First-principles data

formula	symmetry	case	functional	result
Nb5Ni	P4/mmm	-	r²SCAN	ρ 8.635 g/cm^3; average nearest-neighbor distance ⟨d$_{NN}$⟩ 2.775 Å; a-axis lattice constant 3.280 Å; c-axis lattice parameter 9.351 Å; average Ni-site bond length (8 nearest neighbors) 2.722 Å
Ba2 O2 Sb3 Sr4	I4/mmm	-	r2SCAN+rVV10	real part of the dielectric constant at a wavelength of 633 nm 5.6; optical dielectric constant (imaginary part, 633 nm) 0.81
Ir1 O1 P1 Y1	P4/nmm	-	HSE06	calculated E$_{g}$ (with SOC) 0.00 eV
Cl4 Na1 O1 Os1	C2/m	-	r2SCAN+rVV10	volume 20.8 Å^3/atom
Ge1 O5 Sr3	P$\bar{4}$3m	-	r²SCAN	Kurtz–Perry effective second-harmonic generation coefficient d$_{KP}$ 3.02 pm/V; maximum second-order NLO coefficient d for co-polarized fundamental and SH waves 4.13 pm/V; refractive index 1.792; Miller's ratio 0.279 pm/V
Bi1 Ca1 I1 O2	I4mm	(100) facet, 9.9 Å film	TASK	E$_{vac}$ − E$_{CBM}$ 2.57 eV
Ir1 Pd2 Zn1	I4/mmm	-	HSE06	calculated E$_{gap}$ 0.00 eV
Hg1 Mg1 Se4 Zn2	Cm	Ga atom occupying a Hg lattice site (GaHg), 1 in 4	r²SCAN	a-axis lattice constant 15.40 Å; unit-cell parameter b 4.134 Å; c-axis lattice parameter 7.116 Å; average bond length at the dopant site (4 nearest neighbors) 2.512 Å; relative change in mean atomic volume -0.338 %
Cl1 H4 Rb5	Immm	-	r2SCAN+rVV10	per-atom electron population of the occupied Rb(4p) states 6.0; Rb 4p-band center vs. VBM (occupied states) -10.49 eV; per-atom electron population of the occupied H(1s) states 1.6; H 1s-band center vs. VBM (occupied states) -0.41 eV; per-atom electron population of the occupied Cl(3p) states 5.8; Cl 3p-band center vs. VBM (occupied states) -2.82 eV
Ti$_{3}$InN(100) [Pm$\bar{3}$m] with a NbP(001) [I4$_{1}$md] overlayer	-	-	r2SCAN+rVV10	minimum interfacial distance 2.19 Å
NiC$_{4}$O$_{4}$·6H$_{2}$O	P2$_{1}$/c	-	HSE06	largest unsigned sphere-projected magnetic moment among nickel sites 1.74 μ_B
Sc7Ti4N12	C2/m	(11-1) surface	r²SCAN	surface energy per unit area 1.29 J/m²